Calculations on F1 O3 V2 in Cmcm with r2SCAN+U yield a mean Bader basin volume (V) of 7.5 Å³, a mean Bader basin volume (O) of 12.6 Å³ and a mean Bader basin volume (F) of 12.1 Å³.
Calculations on O6 Pt3 Zn1 in Cmmm with r2SCAN + SOC (remark: The undoped crystal's own electrons and holes change the coefficient by 10 μV/K or more up to 10¹⁹ per cm³ at 600 K and up to 10²⁰ at 900 K, and the second set's often at heavier doping and lower temperature too. Those values hang on the gap, and on giving electrons and holes the same relaxation time. r2SCAN usually makes a gap too narrow. HSE06 gives these bands a gap of 1.12 eV) yield a undoped Seebeck coefficient (c, 300 K) of 773 μV/K, a undoped Seebeck coefficient (c, 600 K) of 418 μV/K and a undoped Seebeck coefficient (c, 900 K) of 291 μV/K.
With r2SCAN+U shifted to the HSE06 gap, we obtain for Ce2 Cl2 O7 Ta2 in C2/m a refractive index at long wavelengths of 2.07, an electronic permittivity of 4.29, a refractive index at 589 nm of 2.13, a birefringence at long wavelengths of 0.021, a birefringence at 589 nm of 0.041 and an onset of direct absorption at 1 per μm of 2.60 eV.
With r2SCAN with HSE06's shift, we obtain for non-crystalline Ge-S-Te-Se (22 at.% S, 19 at.% Te and 18 at.% Se, balance Ge) (remark: a learned potential made the glass) a refractive index at 1550 nm of 3.312.